DFT-HSE06 gives NaLiZn₄In₂Te₈ (Pm) a volume of the conventional unit cell of 514.9 Å³, a number of formula units Z of 1 and a volume per atom of 32.18 Å³. PET-OMAD-S (machine-learned potential) predicts that Ga₃AlAs₃Sb (Cm) has a conventional cell volume of 386.5 Å³, a number of formula units Z of 2 and a volume per atom of 24.16 Å³. SCAN predicts that hcp Cd (P6₃/mmc) has a conventional cell volume of 43.11 Å³, a number of atoms in the cell of 2 and a volume per atom of 21.56 Å³. DFT-PBEsol gives Sc₃CP (Cmcm) a conventional cell volume (20 atoms) of 322.2 Å³. PET-OMAD-S (machine-learned potential) predicts that LiCdP (P6₃mc) has a volume of the unit cell (6 atoms) of 109.8 Å³. r2SCAN+D4 predicts that Al₅P₃Sb₂ (R3m) has a unit cell volume (hexagonal axes) of 708.9 Å³ and a number of atoms in the cell of 30. DFT-r2SCAN predicts that Ca₂NF (Fd3̄m) has a conventional cell volume (64 atoms) of 979.2 Å³. DFT-r2SCAN predicts that Al₅TaN₆ (C2/m) has a unit-cell volume of 212.4 Å³, a number of formula units Z of 2 and a volume per atom of 8.850 Å³.